[r2SCAN+rVV10] Ta₂Ni(110) [I4/mcm]/ZrO₂(001) [P4₂/nmc]: shortest interfacial contact distance = 2.04 Å, interfacial dipole energy = -0.294 eV
[r2SCAN+rVV10] PtTe(0001) [R3̄m]/SrCaGe(100) [Pnma]: shortest interfacial contact distance = 3.14 Å, interfacial dipole energy = 2.40 eV
[r2SCAN+rVV10] P6/mmm TaB2(10-12) on Pnma Sr3GeO(010): shortest interfacial contact distance = 1.96 Å, interfacial dipole energy = 2.14 eV
[r2SCAN+rVV10] ScAl₃(100) [Pm3̄m]/BaHfN₂(001) [P4/nmm], fit 2: shortest interfacial contact distance = 3.58 Å, interfacial dipole energy = 2.32 eV
[r2SCAN+rVV10] Fe(110) [Im3̄m]/Ba₃As₂O₈(011̄2) [R3̄m]: shortest interfacial contact distance = 2.03 Å, interfacial dipole energy = 2.41 eV
[r2SCAN+rVV10] BeO(101̄0) [P6₃mc]/PbTiO₃(210) [P4mm]: shortest interfacial contact distance = 1.59 Å, interfacial dipole energy = 0.23 eV
[r2SCAN+rVV10] PtCoO₂(0001) [R3̄m]/CoAl₂O₄(111) [Fd3̄m]: shortest interfacial contact distance = 2.05 Å
[r2SCAN+rVV10] Pm-3m LaPb3(110) on I4/mmm Ba2ZnN2(001): shortest interfacial contact distance = 2.25 Å
[r2SCAN+rVV10] Co(100) [Fm3̄m]/SrTiO₃(100) [Pm3̄m]: shortest interfacial contact distance = 1.99 Å, interfacial dipole energy = 0.24 eV
[r2SCAN+rVV10] Y₄C₅(010) [Pbam]/Y₂GeO₅(201̄) [C2/c]: shortest interfacial contact distance = 2.17 Å, interfacial dipole energy = 0.41 eV
[r2SCAN+rVV10] P-6m2 NbN(10-10) on P21/c As2Se3(010): shortest interfacial contact distance = 2.85 Å, interfacial dipole energy = 0.43 eV
[r2SCAN+rVV10] Co₂Al₉(001) [P2₁/c]/PbSe(100) [Fm3̄m]: shortest interfacial contact distance = 2.41 Å
[r2SCAN+rVV10] Y₂BiO₂(001) [I4/mmm]/Ce₂N₂Se(011̄1) [P3̄m1]: shortest interfacial contact distance = 2.28 Å, interfacial dipole energy = 0.128 eV
[r2SCAN+rVV10] TiTc(100) [Pm3̄m]/AlInAs₂(100) [P4̄m2] [zincblende (110)]: shortest interfacial contact distance = 2.46 Å, interfacial dipole energy = -0.38 eV
[r2SCAN+rVV10] Pm-3m TmIn3(110) on P21/c Sr2B2O5(001): shortest interfacial contact distance = 2.19 Å, interfacial dipole energy = 2.66 eV
[r2SCAN+rVV10] In₂Si₂O₇(010) [C2/m]/BaAu₂P₄(001) [Fddd]: shortest interfacial contact distance = 1.69 Å
[r2SCAN+rVV10] AuZn(110) [Pm3̄m]/CuAlSe₂(110) [I4̄2d]: shortest interfacial contact distance = 2.41 Å, interfacial dipole energy = -0.11 eV
[r2SCAN+rVV10] LaS(100) [Fm3̄m]/BN(0001) [P6₃/mmc]: shortest interfacial contact distance = 3.37 Å, interfacial dipole energy = 0.270 eV
[r2SCAN+rVV10] TiW(110) [Fd3̄m] [bcc (110)]/La₂O₂Te(103) [I4/mmm]: shortest interfacial contact distance = 1.96 Å, interfacial dipole energy = 2.17 eV
[r2SCAN+rVV10] SrRuO₃(100) [Pnma]/SiGe(110) [F4̄3m]: shortest interfacial contact distance = 1.65 Å, interfacial dipole energy = -0.0619 eV
[r2SCAN+rVV10] Pm-3m LaPd3(100) on Fm-3m LiI(100): shortest interfacial contact distance = 2.85 Å, interfacial dipole energy = 0.81 eV
[r2SCAN+rVV10] TaN(112̄0) [P6̄2m]/CaSe(100) [Fm3̄m]: shortest interfacial contact distance = 2.84 Å
[r2SCAN+rVV10] P63/mmc Hf(0001) on Pna21 BiInO3(100): shortest interfacial contact distance = 1.97 Å, interfacial dipole energy = -0.360 eV
[r2SCAN+rVV10] Y₂C(101̄4) [R3̄m]/ZnS(110) [F4̄3m]: shortest interfacial contact distance = 2.10 Å, interfacial dipole energy = -1.98 eV
[r2SCAN+rVV10] Co(101̄0) [P6₃/mmc]/K₂HgO₂(001) [I4/mmm]: shortest interfacial contact distance = 1.85 Å, interfacial dipole energy = 2.57 eV
[r2SCAN+rVV10] Cmcm YSi(001) on P63mc BeO(10-10): shortest interfacial contact distance = 2.43 Å, interfacial dipole energy = 0.40 eV
[r2SCAN+rVV10] P42/mnm IrO2(101) on P42/n Ag4SiO4(110): shortest interfacial contact distance = 2.10 Å, interfacial dipole energy = 1.23 eV
[r2SCAN+rVV10] Pd(100) [Fm3̄m]/SrTiO₃(100) [Pm3̄m]: shortest interfacial contact distance = 2.15 Å, interfacial dipole energy = 0.69 eV
[r2SCAN+rVV10] SiC(100) [F4̄3m]/BaO(100) [Fm3̄m]: shortest interfacial contact distance = 1.24 Å
[r2SCAN+rVV10] Al(100) [Fm3̄m]/WO₃(001) [P4/nmm]: shortest interfacial contact distance = 1.77 Å, interfacial dipole energy = -1.52 eV
[r2SCAN+rVV10] NbO(110) [Pm3̄m]/Cu₂O(110) [Pn3̄m]: shortest interfacial contact distance = 2.04 Å
[r2SCAN+rVV10] NbSi₂(101̄0) [P6₂22]/SrTiO₃(110) [Pm3̄m]: shortest interfacial contact distance = 1.70 Å, interfacial dipole energy = -0.32 eV